[r2SCAN+rVV10 with HSE06 band edges] monolayer WSSe (Se side down) on TiC(100) (remark: this method failed a lab check: a barrier's change between two contacts, against spectra): barrier height ΦBn = 1.20 eV, barrier height ΦBp = 0.735 eV